First-principles data

As40Te34Se26 glass / r²SCAN+rVV10 (remark: a learned potential made the glass) / material density 4.99 g cm⁻³